{"compound": "hexagonal Y7Pt3", "space_group": "P63mc", "method": "r²SCAN", "volume of the unit cell [Å³]": 539.0, "number of formula units Z": 2}
{"compound": "monoclinic AgInGa2", "space_group": "C2/m", "method": "PET-OMAD-S (machine-learned potential)", "volume of the conventional unit cell (8 atoms) [Å³]": 154.3}